cubic Nb-Ni-Al compound NbNiAl (F-43m); DFT-LDA; unit-cell volume 182.3 Å³; number of formula units Z 4
rhombohedral K-Ir-In-Sn compound K3Ir9In3Sn8 (R-3m); r2SCAN+rVV10; conventional cell volume (hexagonal axes) 1633 Å³; number of atoms in the cell 69; volume per atom 23.66 Å³
beta-Ga2Se3 (Cc); B3LYP; conventional cell volume (Z = 4) 543.2 Å³
monoclinic PbSn5Br12 (lead tin bromide) (C2/m); r2SCAN+rVV10; unit cell volume (Z = 2) 1224 Å³
Tb2Cu3Cr3Te6 (P-3m1); DFT (r2SCAN); unit cell volume 336.3 Å³; number of formula units Z 1; volume per atom 24.02 Å³
tetragonal Zr-Mn-Al compound ZrMn2Al5 (I4/mmm); PET-OMat-S (machine-learned potential); volume of the unit cell (16 atoms) 245.2 Å³
monoclinic Ca3MgO12 (calcium magnesium oxide) (C2); DFT (PBEsol); volume of the unit cell (32 atoms) 360.2 Å³
trigonal MoAs2Te2 (P3m1); DFT (r2SCAN); unit-cell volume 137.9 Å³; number of formula units Z 1
triclinic Y-Sc-Ag-Hg compound YScAgHg3 (P1); PET-OMat-S (machine-learned potential); volume of the unit cell (6 atoms) 138.4 Å³
tetragonal Rh-Ag-Ga compound Rh2AgGa3 (P4/mmm); AM05; cell volume (Z = 1) 86.35 Å³
La2SeS2 (I-42d); DFT (r2SCAN); unit cell volume 2099 Å³; number of formula units Z 16
tetragonal Ti-Ni-Au compound Ti4NiAu3 (P4/mmm); DFT (r2SCAN); unit cell volume 127.1 Å³; number of formula units Z 1
quadruple perovskite LaMn7O12 (C2/m); r2SCAN+U; volume of the unit cell 420.0 Å³; number of formula units Z 2
MnPd3PtNi3 (P-4m2); DFT (PBEsol) (remark: doubtful); volume of the unit cell 103.2 Å³; number of atoms in the cell 8
tetragonal Fr2PdCl4 (francium palladium chloride) (I4/mmm); HSEsol; volume of the unit cell (Z = 2) 540.0 Å³
monoclinic Pd5Te2 (palladium telluride) (C2/m); DFT (r2SCAN); cell volume V 490.3 Å³; number of atoms in the cell 28
orthorhombic Cu-Pt-Sn compound Cu2PtSn (Pmmn); DFT (r2SCAN); cell volume V 118.7 Å³; number of atoms in the cell 8
Co2Pd3Pt3 (Fmmm); MACE-MPA-0 (machine-learned potential) (remark: not the ground state); cell volume 467.1 Å³; number of formula units Z 4; volume per atom 14.60 Å³
hexagonal SbVC2 (P63mc); PET-OMat-S (machine-learned potential); unit cell volume 114.6 Å³; number of formula units Z 2; volume per atom 14.32 Å³
CaBe2PAs (I4mm); hybrid DFT (HSE06); unit cell volume 164.6 Å³; number of atoms in the cell 10; volume per atom 16.46 Å³
hexagonal Rb2NaP (rubidium sodium phosphide) (P63/mmc); rSCAN; unit cell volume 270.7 Å³; number of atoms in the cell 8; volume per atom 33.84 Å³
Ta3NbAsN3 (Cm); PET-OMAD-S (machine-learned potential); cell volume V 196.5 Å³; number of formula units Z 2
In2Te2Se (Cc); r2SCAN+rVV10; cell volume (20 atoms) 680.8 Å³
monoclinic Y2Al3Si2 (yttrium aluminum silicide) (C2/m); DFT (PBE); conventional cell volume 268.7 Å³; number of atoms in the cell 14
rhombohedral Cr2Se3 (chromium selenide) (R-3c); DFT (r2SCAN); unit cell volume (hexagonal axes, Z = 6) 601.3 Å³; volume per atom 20.04 Å³
tetragonal La4Al2O (lanthanum aluminum oxide) (I4/mmm); MACE-MPA-0 (machine-learned potential); volume of the conventional unit cell (Z = 2) 392.8 Å³; volume per atom 28.06 Å³
TiNi4P2 (P42/mnm); DFT (r2SCAN); volume of the unit cell 161.3 Å³; number of atoms in the cell 14
tetragonal Gd-Cu-Hg-Al compound Gd2CuHgAl6 (P4mm); PBE+U; unit cell volume (Z = 1) 197.7 Å³; volume per atom 19.77 Å³
cubic EuSe (europium selenide) (Fm-3m); MACE-MPA-0 (machine-learned potential); conventional cell volume 229.5 Å³; number of atoms in the cell 8
hexagonal Li2Zr3N4 (lithium zirconium nitride) (P63mc); DFT (r2SCAN); cell volume (18 atoms) 199.4 Å³
triclinic Ba5Zr2N6 (barium zirconium nitride) (P-1); DFT (r2SCAN); volume of the unit cell 567.3 Å³; number of formula units Z 2; volume per atom 21.82 Å³
trigonal Na3BrF2 (P-3m1); r2SCAN+rVV10; unit cell volume 95.50 Å³; number of formula units Z 1; volume per atom 15.92 Å³